Simulation summary

MS-PBEl predicts that tetragonal intermetallic Nb5Zn (P4/mmm, No. 123) has a unit-cell volume of 104.6 Å³ and a number of formula units Z of 1. PBE gives rock-salt CsCl a unit-cell volume (8 atoms) of 356.5 Å³. r²SCAN predicts that monoclinic SmTbY2N4 (samarium terbium yttrium nitride) (P2/m, No. 10) has a unit-cell volume (Z = 1) of 120.9 Å³. PBEsol gives triclinic ZnSn2PbSe3S (P1, No. 1) a unit-cell volume (8 atoms) of 210.8 Å³.